{"formula": "Pd7SbAs2", "sg": "I4/mmm", "xc": "r2SCAN meta-GGA", "unit cell volume [Å³]": 331.2, "number of formula units Z": 2}
{"formula": "Ti2MoVSi4", "sg": "Pmmm", "xc": "r2SCAN meta-GGA", "cell volume [Å³]": 112.2, "number of formula units Z": 1}